Computed values

Compound; Space group; System; Functional; E_strained − E_unstrained [meV per atom]; Mean in-plane stress σ∥ (positive = tensile) [GPa]
orthorhombic BaSrAl₄S₈; C222, No. 21; (100)-plane biaxial strain: +2%, cell clamped out of plane; PBEsol; 4.793; 1.487